Compound, Method, Volume of the conventional unit cell [Å³], Number of atoms in the cell
spinel FeIn2S4, MACE-MPA-0 (machine-learned potential), 1213, 56